Simulation summary

DFT-PBEsol run on Cs3TaO2S2 (No. 44) finished: unit cell volume (Z = 2) = 569.1 Å³